DFT results

| Crystal | Space group | Theory | Result |
|---|---|---|---|
| Ba2HfO4 | I4/mmm | SevenNet-l3i5 (machine-learned potential) | conventional cell volume (Z = 2) 239.7 Å³ |
| AlB2N3 | Cm | rev-vdW-DF2 | unit cell volume (Z = 2) 107.7 Å³ |